{"formula": "PrPd2In", "sg": "Fm-3m", "xc": "r2SCAN", "volume of the conventional unit cell [Å³]": 332.5, "number of atoms in the cell": 16}
{"formula": "Ni7Ga16TeS32", "sg": "#12", "xc": "r2SCAN+rVV10", "volume of the conventional unit cell (112 atoms) [Å³]": 2223}
{"formula": "Ba3CdF8", "sg": "#6", "xc": "PBEsol", "volume of the conventional unit cell (Z = 1) [Å³]": 197.7, "volume per atom [Å³]": 16.47}
{"formula": "Sc5Pt4Ga", "sg": "#123", "xc": "PET-OMat-S (machine-learned potential)", "volume of the conventional unit cell (10 atoms) [Å³]": 182.7}